crystal & space group & theory & net moment [μB per formula unit] \\
\hline
Mn2AlGe2 & Cmce & r2SCAN & 5.04 \\